DFT results

monoclinic Ba<sub>4</sub>SbBr<sub>5</sub> (space group No. 12), (110) surface, 4.7 Å thick film / hybrid DFT (HSE06) / calculated energy band gap 1.54 eV
GdPdGe (space group Pmmn) / DFT (r2SCAN) / average QTAIM atomic volume of Gd 17.3 Å3 / average QTAIM atomic volume of Pd 21.8 Å3 / average QTAIM atomic volume of Ge 20.4 Å3